r²SCAN+rVV10 predicts that the (01-1) surface of Nb2Se9 [P-1] (ending in 3 Se over 2 Se) has a specific surface energy of 0.2 J m-2.
r²SCAN predicts that the (114) facet of scheelite-type SrCrO₄ (non-spin-polarized) (remark: perhaps lowered by a distortion) has a specific surface energy of 0.5 J m-2.
MACE-MPA-0 (machine-learned potential) gives the (010) facet of AgInTe₂ [Pna2₁] (13.6-Å-thick slab) a specific surface energy of 0.2 J m-2.
r²SCAN gives the (110) surface of BaCaAu2 [P4/mmm] (8.0 Å film) a specific surface energy of 0.6 J m-2.
r²SCAN predicts that the (130) facet of CsCuThSe₃ [Cmcm] has a specific surface energy of 0.4 J m-2.
r²SCAN predicts that the (100) facet of CaPt₂AlSi [P4/nmm] (12.4-Å-thick slab) has a specific surface energy of 1.2 J m-2.
r²SCAN+rVV10 gives the (001) facet of Rb₂Zn₃SiP₄ [Ibam] a specific surface energy of 0.4 J m-2.
r²SCAN+rVV10 predicts that the (110) facet of AgCd₃Pd(PO₄)₃ [C2/c] has a specific surface energy of 0.8 J m-2.
r²SCAN gives the (421̄) facet of Pd₅Au₂O₈ [C2/m] a specific surface energy of 1.1 J m-2.
r²SCAN+rVV10 predicts that the (011) surface of Rb2S5 [P212121] (ending in Rb (out of Rb2S2) over half a plane of S, RbS2 (out of Rb2S2) and S) has a specific surface energy of 0.3 J m-2.
PET-OMat-S (machine-learned potential) gives the (100) facet of Ni₈In [I4/mmm] (7.6-Å-thick slab) a specific surface energy of 2.2 J m-2.
r²SCAN predicts that the (32̄1̄2) facet of Mg₃Ti₄N₇ [R3] has a specific surface energy of 1.2 J m-2.
r²SCAN gives the (101) facet of CaCuO₂ [P4/mmm] a specific surface energy of 1.2 J m-2.
r²SCAN+rVV10 gives the (101̄) facet of PbS₃ [P2₁/m] a specific surface energy of 0.3 J m-2.
r²SCAN gives the (001) surface of Na2TeO3 [P21/c] (ending in O (out of NaO2) over Te (out of TeO), O (out of TeO), NaO (out of NaO2), Na, Na, NaO2, TeO, TeO, NaO2 and Na) a specific surface energy of 0.3 J m-2.
r²SCAN gives the (101̄) facet of Y₂MnFeO₆ [P2₁/c] a specific surface energy of 1.3 J m-2.
r²SCAN gives the (211) facet of Si₇C [P4̄3m] a specific surface energy of 1.2 J m-2.
r²SCAN+rVV10 predicts that the (101̄) facet of TlSb₃S₅ [P2₁/c] has a specific surface energy of 0.3 J m-2.
r²SCAN+rVV10 predicts that the (100) surface of Ba3Zr2S7 [I4/mmm] (ending in Ba3Zr2S7 over Ba3Zr2S7) has a specific surface energy of 0.6 J m-2.
r²SCAN predicts that the (101̄0) facet of LaRh₂ [P6₃/mmc] (4.6-Å-thick slab) has a specific surface energy of 1.5 J m-2.
r²SCAN gives the (112̄0) facet of Na₆ZnO₄ [P6₃mc] a specific surface energy of 0.6 J m-2.
GGA-PBEsol gives the (100) facet of W₂Mo₉ [C2/m] (9.6-Å-thick slab) a specific surface energy of 3.5 J m-2.
r²SCAN+U gives the (001) surface of Fe2P2O7 [P-1] (ending in 2 O over Fe) a specific surface energy of 0.4 J m-2.
r²SCAN-L predicts that the (001) facet of SnS [P4/nmm] (11.8-Å-thick slab) has a specific surface energy of 0.1 J m-2.